Q: What does PBEsol give for S$_{2}$ScY [P4/mmm]?
A: The density of states within about 0.4 eV of the Fermi level is 0.494 states/eV per atom, the shear modulus (Hill average) is 51.87 GPa, the Young's modulus (Hill average) is 133.7 GPa, the highest zone-centre vibration of the computed cell is 345.0 cm⁻¹, the energy of mixing from ScS and YS in the Fm-3m structure is 41.74 meV/atom and the Poisson's ratio (Hill average) is 0.288.

Task: estimate the r2SCAN result for dysprosium aluminate (DyAlO$_{3}$) [Pnma] (at T = 300 K).
Answer: lattice thermal conductivity (a) 9.7 W/(m K), lattice thermal conductivity (b) 12 W/(m K) and lattice thermal conductivity (c) 12 W/(m K)

Q: What does r²SCAN+rVV10 give for the (130) surface plane of GaSY$_{3}$ [Cmcm] (terminated by YGa over 2 Y)?
A: The tensile surface stress averaged over directions is 1.0 N/m.

Task: estimate the HSE06 result for Ba$_{3}$Fe$_{2}$O$_{9}$Pt [P6$_{3}$mc].
Answer: calculated band gap 0.95 eV

Task: estimate the r2SCAN result for B$_{2}$Fe$_{2}$Ni [P4/mbm].
Answer: formation energy -0.23 eV/atom

Q: What does r²SCAN with HSE06 band edges give for a native Ag interstitial (Ag$_\text{i}$) in silver(III) oxide (Ag$_{2}$O$_{3}$) [Fdd2] (μ$_{i}$ fixed by the host's decomposition phases)?
A: The formation energy with Fermi level in mid gap is 0.40 eV.

Task: estimate the r²SCAN with HSE06 band edges result for Sr on Bi's site in Sr2BiV3O11 [P-1] (in the growth that favours it most).
Answer: formation energy with Fermi level in mid gap 0.48 eV

Task: estimate the r2SCAN result for CoFeIr$_{2}$ [P4/mmm].
Answer: magnetic moment 0.00 μB/atom